DFT results

| crystal | space group | functional | remark | energy of formation [eV per atom] |
|---|---|---|---|---|
| Zn2TlKP2 | P-3m1 | LDA | doubtful: it includes the strain energy of another functional's geometry | -0.20 |